Computed values

Within SevenNet-0 (machine-learned potential), ZrHf<sub>2</sub>Ta<sub>2</sub>Co (I-4m2) (remark: doubtful: it relaxed to a cell whose proportions differ from the given one's by over 8%) is found to have a volume of the conventional unit cell of 457.5 Å³, a number of atoms in the cell of 24 and a volume per atom of 19.06 Å³.

NaCaCoH6 (F-43m) was studied in HSE06 hybrid DFT, where its volume of the conventional unit cell equals 337.1 Å³ and its number of atoms in the cell equals 36.

Within vdW-DF2, YAu3B2 (P6/mmm) is found to have a volume of the conventional unit cell of 104.1 Å³ and a number of atoms in the cell of 6.

NaMnInCl<sub>4</sub> (P2<sub>1</sub>/m) was studied in r²SCAN+U+rVV10, where its volume of the conventional unit cell equals 375.3 Å³ and its number of formula units Z equals 2.

Sc<sub>3</sub>AgGa<sub>5</sub> (P-62m) was studied in HISS+SOC, where its volume of the conventional unit cell (Z = 1) equals 159.7 Å³.

Within r2SCAN meta-GGA, V<sub>2</sub>O<sub>5</sub> (P2<sub>1</sub>2<sub>1</sub>2<sub>1</sub>) is found to have a volume of the conventional unit cell of 373.8 Å³ and a number of atoms in the cell of 28.

Within r2SCAN meta-GGA, Zr<sub>2</sub>IrPd<sub>3</sub>Si<sub>4</sub> (P-4m2) is found to have a volume of the conventional unit cell (Z = 1) of 158.9 Å³ and a volume per atom of 15.89 Å³.

Within r2SCAN meta-GGA, RhPd<sub>2</sub>Bi (P4/mmm) is found to have a volume of the conventional unit cell (Z = 1) of 67.00 Å³.

Within PBE+rVV10L, Cs<sub>2</sub>PdC<sub>2</sub> (P-3m1) is found to have a volume of the conventional unit cell of 146.5 Å³, a number of atoms in the cell of 5 and a volume per atom of 29.29 Å³.

Within r2SCAN meta-GGA, Zr<sub>2</sub>Rh<sub>2</sub>BiSb (P-4m2) is found to have a volume of the conventional unit cell of 128.1 Å³ and a number of formula units Z of 1.

Ca<sub>2</sub>Co<sub>2</sub>P<sub>2</sub>N (C2/m) was studied in r2SCAN meta-GGA, where its volume of the conventional unit cell (14 atoms) equals 214.6 Å³.

Within MACE-MPA-0 (machine-learned potential), PbCu<sub>2</sub>O<sub>3</sub> (Pmmn) (remark: doubtful: it relaxed to a cell whose proportions differ from the given one's by over 8%) is found to have a volume of the conventional unit cell of 188.5 Å³, a number of atoms in the cell of 12 and a volume per atom of 15.70 Å³.

Within r²SCAN+U+rVV10, Sr<sub>2</sub>CuO<sub>2</sub>IBr (I4mm) is found to have a volume of the conventional unit cell of 297.1 Å³, a number of formula units Z of 2 and a volume per atom of 21.22 Å³.

Mg<sub>2</sub>Zn<sub>2</sub>Sn<sub>3</sub>GeO<sub>12</sub> (R3) was studied in MACE-MPA-0 (machine-learned potential), where its volume of the conventional unit cell (hexagonal axes, 60 atoms) equals 683.9 Å³ and its volume per atom equals 11.40 Å³.

Within r²SCAN-L, MoI<sub>2</sub> (Cmce) is found to have a volume of the conventional unit cell of 2717 Å³ and a number of formula units Z of 24.

Cs<sub>2</sub>AgBiI<sub>6</sub> double perovskite was studied in DFT (PBEsol), where its volume of the conventional unit cell equals 1700 Å³, its number of formula units Z equals 4 and its volume per atom equals 42.51 Å³.

Mn<sub>4</sub>Co<sub>8</sub>SnPb<sub>3</sub> (Pm-3m) was studied in DFT (PBEsol), where its volume of the conventional unit cell (Z = 1) equals 213.9 Å³ and its volume per atom equals 13.37 Å³.

Within PBE+D3(BJ), BiBr<sub>3</sub> (C2/m) is found to have a volume of the conventional unit cell (16 atoms) of 569.5 Å³ and a volume per atom of 35.59 Å³.

Within r2SCAN meta-GGA, LuOH (R-3m) is found to have a volume of the conventional unit cell (hexagonal axes) of 209.9 Å³, a number of atoms in the cell of 18 and a volume per atom of 11.66 Å³.

Within r2SCAN meta-GGA, LiMgPdIn (F-43m) is found to have a volume of the conventional unit cell of 273.1 Å³ and a number of atoms in the cell of 16.

Within vdW-DF2, Li3AgAuF5 (Imm2) is found to have a volume of the conventional unit cell (20 atoms) of 239.0 Å³.

Within AM05, Na2Ti6O13 (C2/m) is found to have a volume of the conventional unit cell (42 atoms) of 511.1 Å³ and a volume per atom of 12.17 Å³.

Within HSE06+D3(BJ), Hf<sub>4</sub>Se<sub>7</sub>S (Pm) is found to have a volume of the conventional unit cell of 284.8 Å³ and a number of atoms in the cell of 12.

Within PET-OMAD-S (machine-learned potential), Sn13C (Imm2) is found to have a volume of the conventional unit cell of 876.7 Å³ and a number of atoms in the cell of 28.